Calculations on amorphous Hf51Sc32La17 oxide with r2SCAN+rVV10 (remark: a learned potential made the glass) yield a mass density (ρ) of 7.301 g/cm3, a modulus of elasticity in tension of 125.089 GPa, a mean coordination of the cations of 6.285, an avg. bond length of 2.182 angstrom and a formation energy relative to the pure elements of -3.771 eV per atom.
With r2SCAN+U, we obtain for palladium titanium oxide (PdTi11O24) (Pmmm) a calculated density of 4.48 g/cm3 and an E_compound − E_competing phases of 13 meV/atom.
With r2SCAN+rVV10, we obtain for CdBeGe2P4 (I-4) a calculated density of 4.11 g/cm3, an E_compound − E_competing phases of 42 meV/atom and a cohesive energy of 3.65 eV per atom.
Calculations on Fe3Al2Ge (P63/mmc) with DFT-r2SCAN yield a calculated density of 6.22 g/cm3, an E_compound − E_competing phases of 52 meV/atom, a cohesive energy of 4.32 eV per atom and a DOS at EF of 0.33 per eV per atom.
With DFT-r2SCAN, we obtain for a-Ni0.54Pt0.28Al0.18 (remark: a learned potential made the glass) a mass density (ρ) of 12.030 g/cm3, an average coordination number of 12.03, an avg. bond length of 2.588 angstrom and a formation energy relative to the pure elements of -0.279 eV per atom.
With DFT-r2SCAN, we obtain for magnesium mercury sulfide (Mg3Hg2S5) (I-4m2) a calculated density of 4.399 g/cm3, a mean NN distance of 2.484 angstrom, a cell parameter a of 4.089 angstrom, a unit-cell parameter c of 28.65 angstrom and an average distance from the S site to its 4 nearest neighbors of 2.497 angstrom.
Calculations on Hg4SSe2Te (P4mm) with DFT-PBEsol yield a calculated density of 9.858 g/cm3, a mean NN distance of 2.763 angstrom, a cell parameter a of 4.050 angstrom, a unit-cell parameter c of 11.50 angstrom and a Hg-site bond distance averaged over the first neighbor shell of 2.854 angstrom.
Calculations on osmium tungsten telluride (OsW2Te4) (P-1) with DFT-r2SCAN yield a calculated density of 9.74 g/cm3, an E_compound − E_competing phases of -29 meV/atom and a cohesive energy of 4.87 eV per atom.
Calculations on palladium selenide (Pd15Se2) (P-4m2) with DFT-r2SCAN yield a calculated density of 10.50 g/cm3, an E_compound − E_competing phases of 38 meV/atom, a cohesive energy of 3.98 eV per atom and a DOS at EF of 1.06 per eV per atom.
Calculations on the Ba-La-Zn-Pb compound Ba3La2ZnPb3 (P63/mcm) with DFT-r2SCAN yield a calculated density of 6.73 g/cm3, an E_compound − E_competing phases of 175 meV/atom, a cohesive energy of 3.21 eV per atom and a DOS at EF of 0.27 per eV per atom.
Calculations on the Ta-Pd compound TaPd8 (I4/mmm) with DFT-r2SCAN yield a calculated density of 12.67 g/cm3, an E_compound − E_competing phases of -38 meV/atom, a cohesive energy of 4.86 eV per atom and a DOS at EF of 0.62 per eV per atom.
Calculations on lithium scandium cobalt antimonide (LiScCoSb) (F-43m) with DFT-r2SCAN yield a calculated density of 6.44 g/cm3 and a cohesive energy of 3.76 eV per atom.
Calculations on calcium copper silicide (CaCu6Si2) (P4/mmm) with DFT-r2SCAN yield a calculated density of 6.27 g/cm3, an E_compound − E_competing phases of 27 meV/atom, a cohesive energy of 4.08 eV per atom and a DOS at EF of 0.27 per eV per atom.
Calculations on sodium holmium tin selenide (NaHoSn2Se4) (Pbam) with DFT-r2SCAN yield a calculated density of 5.73 g/cm3 and an E_compound − E_competing phases of 25 meV/atom.
With r2SCAN+U, we obtain for HgHfV2O8 (P-1) a calculated density of 7.46 g/cm3.
With r2SCAN+rVV10, we obtain for Mo3PN4 (R3m) a calculated density of 7.36 g/cm3, an E_compound − E_competing phases of 64 meV/atom, a cohesive energy of 5.66 eV per atom and a DOS at EF of 0.17 per eV per atom.